wurtzite-derived Zn2PN3 by r2SCAN -> theoretical lowest direct bandgap 3.85 eV
CaSi7N10 (No. 7) by HSE06 -> net magnetization 0.00 Bohr magnetons per atom
Hf6Al6Ga6ScLa6Ca6SbO48 (No. 148) by HSE06, with a core hole -> spread of O 1s binding energies across sites (HSE06) 0.52 eV
CdGeAsP(110) (No. 9), terminated by a half-occupied layer of As, with Cd beneath, from the bulk band edges by r2SCAN -> surface electron affinity χ 3.89 eV
Rh3LuB2 (No. 191) by r2SCAN -> average QTAIM charge of Lu 1.72 e, average QTAIM charge of Rh -0.52 e, average QTAIM charge of B -0.08 e
Hg2Tl4Cl3F (C222) by evGW@r2SCAN -> theoretical bandgap 3.96 eV
Sn2Pr (No. 65) by r2SCAN -> ε2 at 0.5 eV excluding the intraband (Drude) term 61, ε2 at 0.75 eV excluding the intraband (Drude) term 43, ε2 at 1 eV excluding the intraband (Drude) term 39, ε2 at 1.25 eV excluding the intraband (Drude) term 31, ε2 at 1.5 eV excluding the intraband (Drude) term 24, ε2 at 2 eV excluding the intraband (Drude) term 18
V3NiO8 (No. 1) by r2SCAN+U -> Λ50 (r2SCAN+U phonon BTE, 300 K) 31.3 nm, four-phonon scattering fraction for heat-carrying modes at room temperature from the Boltzmann transport equation with r2SCAN+U 6.2 %, normalised phonon thermal conductivity κph/κph,bulk at grain size d = 50 nm and T = 300 K (r2SCAN+U) 61.5 %
NiLa2O4 (No. 64) by r2SCAN+U -> average volume of lanthanum atoms by Bader partitioning 18.2 Å^3, average volume of nickel atoms by Bader partitioning 8.1 Å^3, average volume of oxygen atoms by Bader partitioning 12.8 Å^3
C15 YRh2 (111)/tetragonal tellurium dioxide (100) by r2SCAN+rVV10 (remark: this method failed a lab check: work of separation) -> work of separation W_sep 3.95 J m⁻²
Ti4ZnN2S (No. 187) by r2SCAN -> lightness in the CIE L*a*b* color space 78, a* value -2, b* 2, colour coordinate C* (CIELAB) 3
SrZn2F6 (C2/m) by r2SCAN + spin-orbit coupling -> hole-band spin splitting 0.00 meV, k-linear spin-splitting coefficient of the valence band 0.00 eV Å, spin splitting of the conduction band 0.00 meV, spin-splitting parameter α of the conduction band 0.00 eV Å
BSF (No. 11), at 300 K by r2SCAN+rVV10 -> κ_lat 6.7 W/m-K, lattice thermal conductivity without isotope scattering 6.9 W/m-K, lattice thermal conductivity κL for 100 nm grains 5.5 W/m-K, lattice component of thermal diffusivity 3.5 mm²/s, CV per unit volume 1.94 MJ/(m³ K), heat-capacity-weighted anharmonic linewidth-to-frequency ratio in percent 2.2
Hf0.6Y0.16Zr0.16Mg0.08O1.84 glass by r2SCAN+rVV10 (remark: a learned potential made the glass) -> high-frequency dielectric constant 4.30, zero-frequency dielectric constant 21.4
monoclinic Ti2La2O7 by HSEsol -> theoretical lowest direct bandgap 4.51 eV; vs observed: optical gap = 4.0 eV
La5Se7 (No. 12) by r2SCAN -> theoretical density 5.68 g/cm3, decomposition energy ΔEd (compound minus competing phases) 21 meV per atom, cohesive energy 5.43 eV per atom, electronic DOS g(EF) 0.16 per eV per atom
calcite-type GaBO3, p-type conduction by r2SCAN + spin-orbit coupling -> maximum S²σ/τ at room temperature 51 ×10¹⁰ W/(m K² s), maximum S²σ/τ at 600 K 71 ×10¹⁰ W/(m K² s), maximum S²σ/τ at 900 K 74 ×10¹⁰ W/(m K² s)
AcHICl (R3m) by r2SCAN+rVV10 -> phonon free energy Fph(50 K) 56 meV per atom, phonon free energy Fph(100 K) 51 meV per atom, phonon free energy Fph(200 K) 29 meV per atom, phonon free energy Fph(298 K) -2 meV per atom, phonon free energy Fph(600 K) -133 meV per atom, phonon free energy Fph(1000 K) -362 meV per atom
Ac5As2O10Cl (No. 12) by r2SCAN shifted to the HSE06 gap -> refractive index in the long-wavelength limit 1.94, ε_inf 3.77, RI at 589 nm 1.98, optical birefringence (λ → ∞) 0.059, 589 nm birefringence 0.064, Abbe number (νd) 38
SnP3O9 (P312), holes by HSE06 + spin-orbit coupling (remark: The holes are so heavy that they may hop rather than move in bands, which the calculation assumes) -> Seebeck coefficient α for a doping density of 1e+18/cm³ at 900 K 730 uV/K, Seebeck coefficient α for a doping density of 1e+19/cm³ at 900 K 531 uV/K, Seebeck coefficient α for a doping density of 1e+20/cm³ at 900 K 331 uV/K, Seebeck coefficient α for a doping density of 1e+21/cm³ at 900 K 114 uV/K
Eu4Mg3H14 (P-62m) by r2SCAN -> elastic stiffness C11 85.1 GPa, elastic stiffness C12 22.4 GPa, elastic stiffness C13 31.6 GPa, elastic stiffness C33 75.8 GPa, elastic stiffness C44 38.2 GPa
Dy3Sc2S7 (C2/m) by r2SCAN -> elastic stiffness C44 39.7 GPa, elastic stiffness C55 39.7 GPa, elastic stiffness C66 65.1 GPa, elastic stiffness C15 -4.2 GPa, elastic stiffness C25 -1.3 GPa, elastic stiffness C35 0.9 GPa
PaSeCl2 (P21/m) by r2SCAN+rVV10 -> average volume per atom 30.6 Å3/atom
SnHgK2S4 (No. 5) by HSE06 -> theoretical bandgap 2.75 eV